## Ce1 S3 Sc1 (Pnma)
r²SCAN results
total magnetic moment per formula unit: 0.00 μB

## O6 Ru1 W1 (R-3)
r2SCAN+rVV10 results
total magnetic moment per formula unit: 0.00 μB

## infinite-layer LaNiO₂
r2SCAN0 results
remark: in its own antiferromagnetic order
total magnetic moment per formula unit: 0.00 μB

## Cs1 F6 Na1 Rb1 Tl1 (F-43m)
r²SCAN results
total magnetic moment per formula unit: 0.00 μB

## BiMn2O5 (Pbam)
PBEsol results
remark: in its own antiferromagnetic order
total magnetic moment per formula unit: 0.00 μB

## Cs2CrBr6 (Fm-3m)
HSE06 results
remark: other calculations of this phase find no net moment
total magnetic moment per formula unit: 2.02 μB

## CaAl2Si2-type BaMg₂As₂
r²SCAN results
total magnetic moment per formula unit: 0.00 μB

## Ca2 Nb1 O6 Ti1 (R-3)
r2SCAN+rVV10 results
total magnetic moment per formula unit: 0.00 μB

## Fe1 Ta1 Ti4 (C2/m)
r²SCAN results
total magnetic moment per formula unit: 0.47 μB

## Ir1 La3 O7 (Cmcm)
HISS results
remark: other calculations of this phase find no net moment
total magnetic moment per formula unit: 2.00 μB

## Cl6 Fr1 Ru1 (R-3)
PBEsol results
remark: not the ground state
total magnetic moment per formula unit: 3.00 μB

## CaLa2S4 (I-42d)
r2SCAN+rVV10 results
total magnetic moment per formula unit: 0.00 μB

## CrBr3 (R-3)
r²SCAN results
total magnetic moment per formula unit: 3.0 μB

## Co6 Mn5 Ni1 (Cmmm)
PBEsol results
remark: another spin order may be lower
total magnetic moment per formula unit: 21.46 μB

## In1 Mn1 (P6/mmm)
LDA results
total magnetic moment per formula unit: 0.00 μB

## Ag1 Bi2 Te4 (R-3m)
r2SCAN+rVV10 results
total magnetic moment per formula unit: 0.00 μB

## N1 Zr3 (Cmcm)
r²SCAN results
total magnetic moment per formula unit: 0.00 μB

## TiPtCo2 (P21/m)
BLYP results
remark: another spin order may be lower
total magnetic moment per formula unit: 2.02 μB

## C₁₄H₂₄N₂NiO₁₅P₄ (C2/c)
r2SCAN+rVV10 results
remark: another spin order may be lower
total magnetic moment per formula unit: 2.00 μB

## Co1 Fe2 Pt1 (I4/mmm)
PBEsol results
total magnetic moment per formula unit: 7.17 μB

## Fe1 O4 V1 (P3₁21)
r²SCAN results
total magnetic moment per formula unit: 0.00 μB

## MnGaSe2I (P2/m)
PBEsol results
total magnetic moment per formula unit: 0.00 μB

## P4 S1 Se1 Si4 (Cm)
r²SCAN results
total magnetic moment per formula unit: 0.00 μB

## NiGeO3 (R-3)
r2SCAN+U results
total magnetic moment per formula unit: 0.00 μB

## P1 Pd4 Pt1 Sn1 (P4/nmm)
r²SCAN results
total magnetic moment per formula unit: 0.00 μB

## Cr1 N5 Nb3 Zr1 (Imm2)
PBEsol results
remark: another spin order may be lower
total magnetic moment per formula unit: 1.51 μB

## HgGa6SiAs8 (F-43m)
r2SCAN+rVV10 results
total magnetic moment per formula unit: 0.00 μB

## Cr1 Ga5 Ti2 (P4/mmm)
r²SCAN results
total magnetic moment per formula unit: 0.00 μB

## Bi2 O7 Ti2 (P3₂)
r²SCAN results
total magnetic moment per formula unit: 0.00 μB

## Ag2 Ge1 Mg1 Te4 (I-4)
r²SCAN results
total magnetic moment per formula unit: 0.00 μB

## Mo2 N5 Rb3 (R-3c)
HSE06 results
total magnetic moment per formula unit: 0.00 μB

## Na5RuO4 (C2/m)
PBEsol results
remark: other calculations of this phase find no net moment
total magnetic moment per formula unit: 3.0 μB